Ag₃Ga₄InLa₂ [P4̄m2, #115] by r²SCAN → plasma frequency 4.56 eV, rms Fermi velocity 6.60 ×10⁵ m/s, resistivity times mean free path 16.7 ×10⁻¹⁶ Ω m², lowest plasma frequency 3.51 eV, highest plasma frequency 5.00 eV, resistivity times mean free path along best axis 13.8 ×10⁻¹⁶ Ω m²
Ca₂Ge₃Ir₂Zn [Cm, #8] by r²SCAN → plasma frequency 4.09 eV, rms Fermi velocity 5.39 ×10⁵ m/s, resistivity times mean free path 16.6 ×10⁻¹⁶ Ω m², lowest plasma frequency 3.09 eV, highest plasma frequency 5.41 eV, resistivity times mean free path along best axis 10.1 ×10⁻¹⁶ Ω m²